With SG4, we obtain for Zn3CdSb4P4 [P1, #1] a cell volume V of 272.0 Å³ and a number of formula units Z of 1.
Calculations on BaAg3In [I4mm, #107] with r2SCAN yield a unit cell volume of 261.9 Å³ and a number of formula units Z of 2.
Calculations on UNiGa [P-62m, #189] with GAM (remark: doubtful) yield a unit cell volume of 162.7 Å³ and a number of formula units Z of 3.
With r2SCAN, we obtain for VMnBe4 [P-3m1] a unit cell volume (12 atoms) of 115.1 Å³ and a volume per atom of 9.590 Å³.
With r2SCAN, we obtain for Sc2Ni3IrGe4 [P-4m2, #115] a unit cell volume of 151.6 Å³ and a number of atoms in the cell of 10.
Calculations on Zr2Pd2LiAg [Amm2] with WC yield a conventional cell volume (Z = 2) of 207.2 Å³.
With r2SCAN+rVV10, we obtain for Rb5CuCl6 [C2/m] a volume of the unit cell of 797.5 Å³ and a number of formula units Z of 2.
With PET-OMat-S (machine-learned potential), we obtain for YGa3 [Pm-3m, #221] a unit-cell volume of 79.11 Å³, a number of formula units Z of 1 and a volume per atom of 19.78 Å³.
Calculations on hcp Cd [P63/mmc] with WC (remark: doubtful: the k-mesh, or the interpolation on it, may be too coarse) yield a unit cell volume (2 atoms) of 41.94 Å³.
Calculations on MgGa2SnN4 [Pmm2] with r2SCAN0 yield a cell volume V (Z = 1) of 94.30 Å³ and a volume per atom of 11.79 Å³.
Calculations on Mg2Pd5As2 [P4/mmm, #123] with r2SCAN yield a cell volume V of 149.7 Å³ and a number of atoms in the cell of 9.
Calculations on rock-salt YS [Fm-3m] with BLYP yield a unit cell volume (Z = 4) of 177.4 Å³.
With r2SCAN, we obtain for WMoC2 [Pmm2, #25] a cell volume of 41.69 Å³ and a number of formula units Z of 1.
Calculations on HgTaS2 [Aem2] with rev-vdW-DF2 yield a cell volume of 351.2 Å³ and a number of atoms in the cell of 16.
With r2SCAN+rVV10, we obtain for Li6Ge2C6Te5 [R-3m, #166] a volume of the unit cell (hexagonal axes, Z = 3) of 1070 Å³.
With r2SCAN, we obtain for Ti2TaC [P21/m, #11] a volume of the unit cell (32 atoms) of 461.8 Å³.
With r2SCAN, we obtain for TaRh6In5 [R3m, #160] a volume of the unit cell (hexagonal axes, 36 atoms) of 654.1 Å³.
Calculations on ScGa4 [Imma, #74] with r2SCAN yield a unit cell volume (20 atoms) of 342.8 Å³.
Calculations on VS2 [P63/mmc, #194] with HSE06+D3 yield a unit-cell volume of 97.80 Å³ and a number of atoms in the cell of 6.
Calculations on double perovskite Sr2AlNbO6 with AM05 yield a volume of the conventional unit cell of 470.5 Å³ and a number of formula units Z of 4.
Calculations on TiCo4Pt [F-43m] with mBEEF (remark: doubtful) yield a volume of the unit cell (24 atoms) of 291.7 Å³.
Calculations on SrFeOSe [P63mc] with r2SCAN+rVV10 yield a cell volume V of 161.4 Å³ and a number of formula units Z of 2.
Calculations on TiTa2Ge2Si4 [C222, #21] with r2SCAN yield a conventional cell volume of 266.4 Å³ and a number of atoms in the cell of 18.
With B3LYP, we obtain for chalcopyrite MgSiP2 a conventional cell volume (Z = 4) of 341.8 Å³ and a volume per atom of 21.36 Å³.
Calculations on CeLi2Zn3 [P6/mmm, #191] with MACE-MPA-0 (machine-learned potential) yield a unit cell volume (6 atoms) of 108.0 Å³.
Calculations on TeMoO6 [P4/mmm] with PET-MAD-S 1.6 (machine-learned potential) yield a cell volume of 108.8 Å³ and a number of atoms in the cell of 8.
Calculations on Mg4Pd15Sn [P4/mmm, #123] with r2SCAN yield a unit cell volume of 307.2 Å³ and a number of atoms in the cell of 20.
Calculations on SrMnIrAs2 [F222, #22] with r2SCAN yield a unit cell volume (Z = 4) of 406.4 Å³.
With PBE, we obtain for Tl2Sn2Se3 [R-3m] a unit cell volume (hexagonal axes, Z = 3) of 651.6 Å³.
With PET-OMat-S (machine-learned potential), we obtain for Mo2PtRh [Cmmm, #65] a unit cell volume of 120.3 Å³ and a number of formula units Z of 2.
With r2SCAN, we obtain for CdI3 [C2, #5] a unit-cell volume of 728.6 Å³ and a number of formula units Z of 4.
With r2SCAN, we obtain for Ti3MoC3 [Cmcm] a cell volume V of 315.0 Å³ and a number of formula units Z of 4.